[r²SCAN] Sr2IrN2 (I4/mmm): resistivity–mean free path product along the worst axis = 44.1 ×10⁻¹⁶ Ω m²
[r²SCAN] Sr2Pd6GaAs (R-3m): resistivity–mean free path product along the worst axis = 359 ×10⁻¹⁶ Ω m²
[r²SCAN] Ta3Nb2B6 (Cmmm): resistivity–mean free path product along the worst axis = 14.4 ×10⁻¹⁶ Ω m²
[r²SCAN] In3Ga12Al (P4/mmm): resistivity–mean free path product along the worst axis = 17.0 ×10⁻¹⁶ Ω m²